With PBEsol, we obtain for CaZn3O4 [No. 8] a volume of the conventional unit cell of 208.8 Å³ and a number of formula units Z of 2.
Calculations on Li5BaAg2 [No. 71] with r²SCAN+rVV10 yield a volume of the conventional unit cell of 379.4 Å³, a number of atoms in the cell of 16 and a volume per atom of 23.71 Å³.
With r²SCAN+rVV10, we obtain for ZnSnS [P21] a volume of the conventional unit cell of 1849 Å³ and a number of atoms in the cell of 78.
With MACE-MPA-0 (machine-learned potential), we obtain for ScIrFeGa [No. 216] a volume of the conventional unit cell of 237.6 Å³ and a number of atoms in the cell of 16.
With MACE-MPA-0 (machine-learned potential), we obtain for Sr2NdIn [No. 225] a volume of the conventional unit cell of 585.1 Å³ and a number of atoms in the cell of 16.
With HSE06, we obtain for Ca4Ag16Bi3Sb [P-43m] a volume of the conventional unit cell of 522.4 Å³, a number of atoms in the cell of 24 and a volume per atom of 21.77 Å³.
With r²SCAN+rVV10, we obtain for Ag2PbAl2Sn3S8 [P21] a volume of the conventional unit cell of 755.5 Å³ and a number of formula units Z of 2.
Calculations on Ba3Pd3Pt [C2/m] with r2SCAN yield a volume of the conventional unit cell of 791.3 Å³ and a number of atoms in the cell of 28.
With MACE-MPA-0 (machine-learned potential), we obtain for YSc3BN5 [No. 44] a volume of the conventional unit cell of 237.7 Å³ and a number of atoms in the cell of 20.
Calculations on WMoO6 [P21] with PET-OMAD-S (machine-learned potential) yield a volume of the conventional unit cell of 219.1 Å³ and a number of formula units Z of 2.
Calculations on LaPt5 [No. 191] with r2SCAN yield a volume of the conventional unit cell (Z = 1) of 112.0 Å³.
Calculations on BrCl (bromine chloride) [No. 63] with r²SCAN+D4 yield a volume of the conventional unit cell (Z = 4) of 234.2 Å³ and a volume per atom of 29.27 Å³.
Calculations on Hf2TaB6 [No. 191] with WC yield a volume of the conventional unit cell of 85.51 Å³ and a number of formula units Z of 1.
Calculations on V2Cu [No. 69] with HSE06 yield a volume of the conventional unit cell of 151.8 Å³, a number of formula units Z of 4 and a volume per atom of 12.65 Å³.
With r2SCAN, we obtain for Ag2SiO3 (silver metasilicate) [No. 19] a volume of the conventional unit cell of 322.3 Å³, a number of atoms in the cell of 24 and a volume per atom of 13.43 Å³.
With PBEsol, we obtain for Ga3AlN3As [No. 6] a volume of the conventional unit cell of 108.1 Å³ and a number of formula units Z of 1.